First-principles data

Compound; Space group; Theory; Calculated part of the gap that surface states fill [eV]; Calculated reach of filled surface states into the gap [eV]; Calculated reach of empty surface states into the gap [eV]
Tl3AsS3; R3m; a search for surface states (r2SCAN+rVV10); 0.00; 0.00; 0.00